Computed values

With DFT (r2SCAN), we obtain for orthorhombic CaHoCuSe3 (calcium holmium copper selenide) (space group Cmcm) a m*_DOS (electrons) of 0.86 m₀, a conduction band effective density of states N_c at 300 K of 2e+19 per cm³, an energy offset of the second conduction band from the first of 0.33 eV, an effective mass of a hole (m*_h) of 0.89 m₀, a hole density-of-states effective mass of 1.2 m₀ and an effective density of states at the valence band edge at 300 K of 3.1e+19 per cm³.
Calculations on tetragonal Hf2Pt9Zn intermetallic (space group P4/mmm) with DFT (r2SCAN) yield a Hf 5d orbital occupancy per atom of 2.9, a mean energy of the filled hafnium 5d states measured from the Fermi level of -3.80 eV, a Pt 5d orbital occupancy per atom of 9.0, a mean energy of the filled platinum 5d states measured from the Fermi level of -3.51 eV, a Zn 3d orbital occupancy per atom of 10 and a mean energy of the filled zinc 3d states measured from the Fermi level of -7.00 eV.